Computed values

C17H16N4S in P-1, triclinic by r2SCAN+rVV10 → valence-band separation E_v1 − E_v2 0.01 eV
CdZnGeSe4 in I-4, tetragonal by r2SCAN+rVV10 → valence-band separation E_v1 − E_v2 0.00 eV